First-principles data

Crystal, Space group, Theory, Theoretical electronic band gap [eV]
ZnZrF6, Fm-3m, DFT (r2SCAN), 6.80
CuLuS₃Sn, Cmcm, DD-r2SCANH with spin-orbit coupling, 1.84